Calculated properties

| crystal | symmetry | functional | enthalpy of formation [eV/atom] | experiment |
|---|---|---|---|---|
| ZrNiPd | C2/m | r2SCAN | -0.55 | - |
| In$_{4}$Bi | P-3m1 | r2SCAN | 0.05 | - |
| ZrW$_{6}$Mo$_{5}$ | Immm | r2SCAN | 0.03 | - |
| PrZn3WN5 | P21 | r2SCAN | -0.61 | - |
| La$_{2}$TiIr$_{4}$Ga$_{3}$ | P-4m2 | r2SCAN | -0.84 | - |
| TeO2 | P3221 | r2SCAN | -0.92 | TeO2 (P41212): formation enthalpy = -323.6 kJ/mol, or -1.118 eV/atom (298 K) |
| La3Au | Pnma | r2SCAN | -0.46 | - |
| NiAs-type MgSe | P6$_{3}$/mmc | r²SCAN+rVV10 | -1.46 | MgSe (rocksalt, Fm-3m): formation enthalpy = -272.3 kJ/mol (298 K) |
| MnFe$_{3}$Rh$_{12}$ | P4/mmm | r2SCAN | -0.14 | - |
| Sc$_{3}$CoPd | Fmmm | r2SCAN | -0.42 | - |
| C$_{8}$H$_{16}$Cl$_{2}$O$_{2}$Pt | C2/c | r²SCAN+rVV10 | -0.28 | - |
| Ca$_{2}$ScPd$_{4}$Ge$_{3}$ | P-4m2 | HSE06 | -0.87 | - |